{"formula": "LaVS4", "sg": "I4_1/a, No. 88", "xc": "HSE06", "calculated band gap [eV]": 1.64}
{"formula": "ordered Mg0.25Hg0.75S", "sg": "R3m, No. 160", "xc": "PBE0-1/3", "calculated band gap [eV]": 2.15}
{"formula": "SmScSi", "sg": "I4/mmm, No. 139", "xc": "PBEsol", "calculated band gap [eV]": 0.00}
{"formula": "KHgBe2F8", "sg": "C2/m", "xc": "HSE06", "calculated band gap [eV]": 1.12}
{"formula": "ordered Mg0.25Cd0.75S0.5Se0.5", "sg": "R3m, No. 160", "xc": "SG4", "calculated band gap [eV]": 0.87}
{"formula": "AgIrCuAl3", "sg": "P2/m, No. 10", "xc": "HSE06", "calculated band gap [eV]": 0.00}
{"formula": "Ca2GaGeAs", "sg": "P21/m", "xc": "HSE06", "calculated band gap [eV]": 0.24}
{"formula": "delafossite CuInO2", "sg": "R-3m", "xc": "HSE06", "calculated band gap [eV]": 1.71}
{"formula": "zinc blende Si0.5Ge0.5", "sg": "F-43m, No. 216", "case": "+1.5% uniaxial strain parallel to [110]", "xc": "PBE0", "calculated band gap [eV]": 1.62, "lab value": "Si0.5Ge0.5 (alloy, amorphous): optical gap 1.45 eV (film, hydrogenated a-Si,Ge:H, about 50 at.% Ge, glow discharge, Tauc plot)"}
{"formula": "Ag4InP10", "sg": "R3m", "xc": "r²SCAN", "calculated band gap [eV]": 0.00}
{"formula": "ordered SrTe0.75S0.25", "sg": "Pm-3m, No. 221", "xc": "PBE0", "calculated band gap [eV]": 3.45}
{"formula": "Na3AgU2Se6", "sg": "C2/m, No. 12", "xc": "r2SCAN+rVV10", "calculated band gap [eV]": 0.00}
{"formula": "chromium jarosite (KCr3(SO4)2(OH)6)", "xc": "HSE06", "calculated band gap [eV]": 4.45}
{"formula": "Ce2O2(CN2)", "sg": "P6_3/mmc, No. 194", "xc": "HSE06", "calculated band gap [eV]": 3.21}
{"formula": "KNbO(P2O7)", "sg": "P2_1/c, No. 14", "xc": "G0W0 with spin-orbit coupling", "calculated band gap [eV]": 6.59}
{"formula": "BaGeBr6", "sg": "Fm-3m, No. 225", "xc": "AM05", "calculated band gap [eV]": 0.71}